DFT results

triclinic LiAlPO5H (No. 2), conduction electrons by HSE06 with spin–orbit coupling -> Seebeck coefficient at 300 K (doping 1e+18 per cm³) -406 μV/K, Seebeck coefficient at 300 K (doping 1e+19 per cm³) -215 μV/K, Seebeck coefficient at 300 K (doping 1e+20 per cm³) -69 μV/K
Cu4Al (P213), holes by r2SCAN with spin–orbit coupling (remark: The undoped crystal's own electrons and holes change the coefficient by 10 μV/K or more up to 10²¹ per cm³ at 300 K, up to 10²¹ at 600 K and up to 10²¹ at 900 K, and the second set's often at heavier doping and lower temperature too. Those values hang on the overlap, and on giving electrons and holes the same relaxation time. r2SCAN can close a real gap. HSE06 gives these bands no gap) -> Seebeck coefficient at 300 K (doping 1e+18 per cm³) 4 μV/K, Seebeck coefficient at 300 K (doping 1e+19 per cm³) 4 μV/K, Seebeck coefficient at 300 K (doping 1e+20 per cm³) 4 μV/K, Seebeck coefficient at 300 K (doping 1e+21 per cm³) 5 μV/K